According to r2SCAN, Rh12 Si6 Sr1 (No. 166) has an interband ε2 (0.5 eV) of 72, an interband ε2 (0.75 eV) of 47, an interband ε2 (1 eV) of 31, an interband ε2 (1.25 eV) of 25, an interband ε2 (1.5 eV) of 20 and an interband ε2 (2 eV) of 18.
According to r²SCAN+rVV10 shifted to the HSE06 gap, Be2 Cl6 Cu1 (No. 15) has a refractive index at 589 nm (nearly perpendicular to the ab plane) of 1.70, a refractive index at 589 nm (along b) of 1.87 and a refractive index at 589 nm (at 6° from a) of 1.98.
At the r2SCAN level, Ni3Sn-type MoRh3 (for T = 600 K) (remark: metallic, and in good metals electrons carry most of the heat; by r2SCAN, their part is 37 W/(m K) at 300 K; the lattice part leaves out scattering by electrons, so may be too high) shows a lattice thermal conductivity (a) of 7.0 W/(m K), a lattice thermal conductivity (b) of 7.0 W/(m K) and a lattice thermal conductivity (c) of 12 W/(m K).
According to HSE06, Ba2 La1 Mo1 O6 (No. 14) has a sizes of the largest moments within atomic spheres (Mo) of 0.51 μB.
At the r2SCAN level, Ca3 Cu2 Ge3 (No. 63) shows an interband ε2 (0.5 eV) of 26, an interband ε2 (0.75 eV) of 22, an interband ε2 (1 eV) of 14, an interband ε2 (1.25 eV) of 9.2, an interband ε2 (1.5 eV) of 10 and an interband ε2 (2 eV) of 19.
According to r²SCAN with HSE06 band edges, a ScTi gate on a-Al2O3 (remark: a learned potential made the glass; doubtful) has a hole barrier of 4.83 eV.
According to r2SCAN, Ca5 N8 Pa3 (No. 166) has a volume of 15.3 Å³ per atom.
At the r2SCAN level, HgAs2O6 (P-31m) (at 300 K) shows a frequency below which heat is carried in 100 nm grains (50%) of 147 cm-1 and a frequency below which heat is carried in 100 nm grains (90%) of 398 cm-1.
According to r2SCAN, Ge1 In1 P1 (No. 156) (biaxially strained by +0.75% in the (0001) plane) has a volume of 25.1 Å³ per atom.
According to HSEsol, AlB3P2As2 (P3m1) (+2% biaxial strain in the (0001) plane) (remark: doubtful) has a calculated band gap of 0.20 eV.
At the r²SCAN+rVV10 level, a film of cubic ZnSe (100) on chalcopyrite MgGeP2 (001) shows a shortest distance across of 2.31 Å.
According to r2SCAN, N1 Ti1 Zr3 (No. 12) has a plasma frequency of 2.25 eV, a rms Fermi velocity of 2.25 ×10⁵ m/s, a resistivity times mean free path of 25.1 ×10⁻¹⁶ Ω m², a lowest plasma frequency of 1.51 eV, a highest plasma frequency of 2.81 eV and a resistivity times mean free path along best axis of 17.2 ×10⁻¹⁶ Ω m².
At the r²SCAN+rVV10 level, Bi1 Ga1 Se5 Sr2 (No. 36) shows an isochoric specific heat at 298 K of 0.255 J/(g K).
At the HSEsol level, Cu1 Ge1 Si1 Zr1 (No. 129) shows a volume of 15.6 Å³ per atom.
At the r2SCAN level, Al1 Co2 Fe1 (No. 123) shows a field gradient Vzz (Co) of -1.41 ×10²¹ V/m², a field gradient's asymmetry (Co) of 0.00, a quadrupole coupling size (Co) of 14.3 MHz, a highest NQR line (Co) of 3.07 MHz, a field gradient Vzz (Fe) of 1.00 ×10²¹ V/m² and a field gradient's asymmetry (Fe) of 0.00.
At the r²SCAN+rVV10 level, a film of bcc Mo (100) on cubic RbCaF3 (100) (remark: this method failed a lab check: work of separation) shows a work of separation of 1.24 J/m².
According to r²SCAN+rVV10, Br6 Cd1 K1 Y1 (No. 163) has a field gradient Vzz (K) of -0.183 ×10²¹ V/m², a field gradient's asymmetry (K) of 0.00, a quadrupole coupling size (K) of 0.266 MHz, a highest NQR line (K) of 0.133 MHz, a field gradient Vzz (Y) of -0.045 ×10²¹ V/m² and a field gradient's asymmetry (Y) of 0.00.
According to r2SCAN, Co1 Nb1 Ti1 (No. 63) has an interband ε2 (0.5 eV) of 52, an interband ε2 (0.75 eV) of 37, an interband ε2 (1 eV) of 36, an interband ε2 (1.25 eV) of 34, an interband ε2 (1.5 eV) of 38 and an interband ε2 (2 eV) of 33.
At the r2SCAN level, Co2 Ga4 Tc1 (No. 123) shows a calculated band gap of 0.00 eV.
At the r²SCAN+rVV10 level, ordered Sr0.5Ca0.5As (No. 189) shows a mean on site force constant (Sr) of 84 N/m, a mean on site force constant (Ca) of 75 N/m and a mean on site force constant (As) of 97 N/m.
According to vdW-DF, ordered Al0.8Ga0.2N (No. 166) (remark: doubtful: it includes the strain energy of another functional's geometry) has a formation energy of -1.12 eV per atom.
At the HSE06 with spin–orbit coupling level, GeO (Pmn21) shows a undoped Seebeck coefficient (a, 900 K) of -506 μV/K, a undoped Seebeck coefficient (b, 900 K) of -73 μV/K and a undoped Seebeck coefficient (c, 900 K) of 285 μV/K.
According to r2SCAN, As1 Ca1 F1 Mg1 O4 (No. 15) has a mean Bader charge (Ca) of 1.66 e, a mean Bader charge (Mg) of 1.78 e, a mean Bader charge (As) of 2.82 e, a mean Bader charge (O) of -1.35 e and a mean Bader charge (F) of -0.89 e.
At the r²SCAN+rVV10 level, a film of rhombohedral MnTiO3 (0001) on cubic CsH (111) shows a work of separation of 0.66 J/m², a shortest distance across of 1.74 Å and an interface dipole of 1.45 eV.